SrRu2Ga2 (I4/mmm) was studied in PBEsol+DMFT, where its max. long-lived d moment (PM state) equals 0.308 μB, its largest equal-time local magnetic moment of any d shell equals 1.525 μB and its effective mass enhancement equals 1.343.
The point defect Mn_Fe (8-fold site) in Ti3VFe4 (P4/mmm) (1 in 16) was studied in PBEsol+DMFT, where its max. long-lived d moment (PM state) equals 0.519 μB and its largest equal-time local magnetic moment of any d shell equals 1.902 μB.
Within PBEsol+DMFT, Nb2MoCo (P4/mmm) is found to have a max. long-lived d moment (PM state) of 0.654 μB, a largest equal-time local magnetic moment of any d shell of 1.737 μB and an effective mass enhancement of 1.669.
HfPdCo (I4mm) was studied in PBEsol+DMFT, where its max. long-lived d moment (PM state) equals 0.909 μB, its largest equal-time local magnetic moment of any d shell equals 1.569 μB and its effective mass enhancement equals 3.009.